DFT results

* CuAl2BiSe2 (I-4m2): PBEsol unit-cell volume 294.9 Å³, number of formula units Z 2, volume per atom 24.57 Å³